Calculated properties

Ni3Co2Fe3 in Immm, No. 71
functional: DFT (r2SCAN)
absorption of a small sphere in water (400 to 700 nm): 13 μm²/μm³
absorption of a small sphere in water (700 to 1350 nm): 4.7 μm²/μm³